When Ag1 O8 Ta3 in P2<sub>1</sub>/c is calculated with r²SCAN, the m<sub>e</sub>* is 3.50 mₑ. When inyoite (CaB<sub>3</sub>O<sub>3</sub>(OH)<sub>5</sub>·4H<sub>2</sub>O) is calculated with PBE0, the computed direct band gap is 7.59 eV. We ran r²SCAN on a (1 0 -1)-oriented surface of Mo2 O7 Zn1 in P2<sub>1</sub> (remark: perhaps lowered by a distortion) and found that its surface formation energy is 0.23 J m-2. When La3PbC in Pm-3m is calculated with r²SCAN, the free-carrier plasma frequency is 2.9 eV, the RMS Fermi speed is 0.44 ×10⁶ m/s, the electron–phonon coupling-weighted log-average phonon energy ħω_log is 12 meV, the λ-weighted rms phonon frequency √⟨ω²⟩ is 19 meV, the λ⟨ω²⟩ is 270 meV² and the energy below which phonons contribute 50% of the EPC constant λ is 9.6 meV. When Sb on Ge's site in Cu2CdGeTe3S in Cm (in the growth that favours it most) is calculated with r2SCAN+rVV10 with HSE06 band edges, the defect formation energy at mid-gap is 0.98 eV. We ran r2SCAN+rVV10 on Sn1 Te3 in Cmcm and found that its lightness (L*) is 84, its a* value is 0.00, its CIE 1976 b* coordinate is 1 and its CIELAB chroma C* is 1. When Bi2 Ge1 O5 in Pnma is calculated with r²SCAN, the ε(0) is 39.0. When amorphous Ti75Al25 is calculated with r²SCAN (remark: a learned potential made the glass; some cells are partly ordered; this method failed its lab check), the thermal conductivity κ at 100 K is 1.76 W/(m K), the thermal conductivity κ at 150 K is 2.48 W/(m K), the thermal conductivity κ at 200 K is 3.12 W/(m K), the thermal conductivity κ at 250 K is 3.73 W/(m K), the thermal conductivity κ at 400 K is 5.55 W/(m K) and the thermal conductivity κ at 500 K is 6.81 W/(m K). We ran r2SCAN+U, with HSE06's ε∞ on triclinic iron vanadate and found that its maximum zone-center phonon frequency with LO-TO splitting is 1039 1/cm and its static birefringence is 0.34. When C migration by the interstitial mechanism in HfO2 (monoclinic, charge -2) is calculated with RPA+ on r2SCAN's orbitals (remark: this method missed its lab check), the migration energy barrier E<sub>m</sub> within the (1 0 0) plane is 2.04 eV. We ran r2SCAN+rVV10 on Br1 Cl2 Gd1 in C2/m and found that its shortest Gd–Cl bond length is 2.67 Å and its shortest Gd–Br bond length is 2.82 Å. When Ag1 Ge2 S14 Y6 in P1 is calculated with r²SCAN, the avg. Bader vol. (Ag) is 16.0 Å^3, the avg. Bader vol. (Y) is 14.6 Å^3, the avg. Bader vol. (Ge) is 11.7 Å^3 and the avg. Bader vol. (S) is 25.8 Å^3. When the VPt<sub>3</sub>/3C-SiC (110) contact is calculated with r²SCAN, the interfacial energy is 0.90 J m-2. When MAX-phase Ti<sub>3</sub>AuC<sub>2</sub> is calculated with r²SCAN (remark: metallic, and in good metals electrons carry most of the heat), the bulk modulus divided by modulus of rigidity is 2.03, the longitudinal speed of sound is 6.27 km/s, the v<sub>t</sub> is 3.42 km/s, the Debye velocity is 3.81 km/s, the Debye temperature (Θ<sub>D</sub>) is 487 K and the amorphous limit of the lattice thermal conductivity is 1.3 W/(m K). When Li2Mg2Si4O11 in P-1 is calculated with r²SCAN (remark: without LO-TO splitting), the ω<sub>max</sub>(Γ) is 1148 1/cm. We ran GGA-PBEsol on InSc2Hf in P4/mmm and found that its bulk modulus B is 80 GPa. When a neutral W vacancy (site 2 of 2) in CuInW2O8 in P2 (24-atom cell) is calculated with WC (remark: doubtful: the moment doesn't fit the electron count, so bands are partly filled on this k-mesh), the total magnetic moment per cell is 1.705 μ_B and the largest local spin magnetic moment μ<sub>spin</sub> is 0.771 μ_B. When v<sub>O</sub><sup>×</sup> in a sheet of Cl2 O4 Sr1 (28-atom cell, from the pure elements) is calculated with WC, the defect formation enthalpy ΔH<sub>f</sub> is 0.33 eV. We ran r2SCAN+rVV10 on C<sub>16</sub>H<sub>10</sub>O<sub>2</sub>S in P-1 and found that its stiffness coefficient c<sub>24</sub> is -1.3 GPa, its stiffness coefficient c<sub>25</sub> is 1.1 GPa, its stiffness coefficient c<sub>26</sub> is 5.9 GPa, its stiffness coefficient c<sub>34</sub> is 2.0 GPa, its stiffness coefficient c<sub>35</sub> is -2.0 GPa and its stiffness coefficient c<sub>36</sub> is -1.2 GPa. When the rhombohedral Sb (0001)/orthorhombic PdP<sub>2</sub>O<sub>6</sub> (210) interface is calculated with r2SCAN+rVV10, the shortest interatomic distance across the interface is 2.64 Å and the interfacial dipole energy is -3.10 eV. We ran HSE on C<sub>10</sub>H<sub>9</sub>NO<sub>3</sub>S in P-1 and found that its computed energy band gap is 4.54 eV. When amorphous Sb24Ge7Se69 is calculated with r2SCAN with HSE06's shift (remark: a learned potential made the glass; this method failed a lab check: Tauc gap, between like materials), the computed optical gap E<sub>opt</sub> from Tauc extrapolation is 1.285 eV. We ran AM05 on Co2 Ni1 Ti1 in P4/mmm (at 2.5 GPa) and found that its cell volume per atom is 11.0 Å^3/atom. When ordered Mg<sub>0.5</sub>Zn<sub>0.5</sub>O in P3m1 (4 + 4 superlattice) is calculated with r²SCAN, the Tr(κ<sub>L</sub>)/3 at room temperature is 30.21 W/(m K), the κ<sub>ph</sub>(300 K) perpendicular to the c axis is 38.85 W/(m K), the c-axis phonon thermal conductivity κ<sub>ph</sub> at room temperature is 12.92 W/(m K) and the isotopically pure lattice thermal conductivity κ<sub>pure</sub> at room temperature, averaged over x, y and z is 32.96 W/(m K).